DFT results

According to rVV10, a free-standing 2D crystal of lutetium oxybromide [R-3m] (2 monolayers) has a cleaving energy of 0.30 J/m2.
According to r2SCAN, AgSbAsO6 [C2/c] has an energy above the convex hull of 33 meV/atom, a crystal binding energy relative to isolated atoms of 3.92 eV per atom, a density ρ of 6.18 g cm⁻³ and a ΔHf (incl. SOC) of -1.101 eV per atom.
According to r2SCAN, LaIrSiH [P4/nmm] has a formation energy of -1.00 eV per atom.
According to r2SCAN+rVV10, CrNb2SiO10 [P-4] has a density ρ of 4.11 g cm⁻³, an energy above the convex hull of competing phases of 44 meV/atom and a crystal binding energy relative to isolated atoms of 6.18 eV per atom.
At the r2SCAN level, TiCoPd2 [P4/mmm] shows an ε2^inter(3 eV) of 19 and an ε2^inter(5 eV) of 6.8.
According to PET-OMAD-S (machine-learned potential), Ti3In [I4/mmm] has a V/N of 17.5 Å^3/atom.
At the HSE06 level, Ni5Si2 [Cccm] shows an electronic DOS in a window of about ±0.4 eV centered on the Fermi energy of 0.320 states/eV per atom.
According to r2SCAN, AlTi3N2 MAX phase has a reflectance at 450 nm of 57 %, a reflectance at 550 nm of 56 %, a reflectance at 633 nm of 59 % and a reflectance at 650 nm of 59 %.
At the PBEsol level, Mg3Pd4Al2 [P-3m1] shows a V/N of 15.2 Å^3/atom.
According to r2SCAN, Au7GeBi2 [P-4m2] has a computed band-gap energy (incl. SOC) of 0.00 eV.
At the PBEsol level, Ba3Au2Hg2As4 [P-3m1] shows a Voigt–Reuss–Hill shear modulus of 22.91 GPa, an aggregate Young's modulus Y (VRH) of 60.46 GPa, an elastic stiffness c11 of 116.0 GPa, an elastic stiffness c12 of 44.99 GPa, an elastic stiffness c13 of 29.73 GPa and an elastic stiffness c33 of 76.09 GPa.
According to HSE06, Ag 3d5/2 core-level photoemission in AgCu2PS4 [Pmn21] has a core-electron binding energy (CEBE) measured from the VB top of 365.39 eV.